According to EAM (force field), MoAu3 (space group Pmmn) has a unit cell volume of 138.4 Å³ and a number of formula units Z of 2.
At the r²SCAN0 level, NaYW₂O₈ (space group I-4, tetragonal) shows a unit cell volume (Z = 2) of 298.4 Å³ and a volume per atom of 12.43 Å³.
At the PBE level, RbYOTe (space group Pmm2, orthorhombic) shows a unit cell volume (4 atoms) of 137.9 Å³ and a volume per atom of 34.47 Å³.
At the LDA level, GaAl₃Sb₄ (space group P-4m2, tetragonal) shows a unit cell volume of 225.7 Å³, a number of formula units Z of 1 and a volume per atom of 28.22 Å³.
According to PBE, Na₁₂In₂CuAgO₈ (space group Amm2, orthorhombic) has a unit cell volume of 893.2 Å³ and a number of formula units Z of 2.
At the PBE+D3(BJ) level, TiZrS₄ (space group P-3m1, trigonal) shows a unit cell volume of 119.6 Å³ and a number of formula units Z of 1.
At the r²SCAN+rVV10 level, LuAl₃C₃ (space group P6₃/mmc, hexagonal) shows a unit cell volume (Z = 2) of 168.6 Å³ and a volume per atom of 12.04 Å³.
According to r²SCAN, Mg₆Ti₂VO₅N₄ (space group P2/c, monoclinic) has a unit cell volume (Z = 2) of 338.8 Å³ and a volume per atom of 9.410 Å³.